[DFT-LDA] Hf2In2C (R-3m): atomic volume = 18.5 Å3/atom
[r2SCAN meta-GGA] AuPt4Ca2Ge3 (#115): atomic volume = 19.1 Å3/atom
[PET-MAD-S 1.6 (machine-learned potential)] MgPb3S4 (#31): atomic volume = 25.2 Å3/atom
[r2SCAN meta-GGA] Co2NiGa (F-43m): atomic volume = 11.5 Å3/atom